Computed values

ordered AuBr$_{1.5}$Cl$_{0.5}$ (space group #6), P = 4 GPa; HSE06+D3(BJ); volume per atom 22.2 A^3/atom
Bi6MoO12 (space group R-3); HSE06; calculated energy gap 2.70 eV
D019 Fe$_3$Ge (space group #194), at a temperature of 600 K; r2SCAN (remark: metallic, and in good metals electrons carry most of the heat; by PBEsol, their part is 39 W/(m K) at 300 K; the lattice part leaves out scattering by electrons, so may be too high); lattice thermal conductivity 2.4 W/(m·K); lattice contribution to thermal conductivity in the isotopically pure limit 2.4 W/(m·K); polycrystalline lattice thermal conductivity (100 nm grain size) 2.3 W/(m·K); thermal diffusivity of the lattice 0.73 mm²/s; isochoric heat capacity Cv 3.32 MJ/(m³ K); specific-heat-weighted anharmonic phonon linewidth in percent of frequency 4.3
MoVS$_2$Se$_2$ (space group #160), biaxial ε$_∥$ = -2.4%, (0001) plane; rev-vdW-DF2; magnetization M 0.12 μB/atom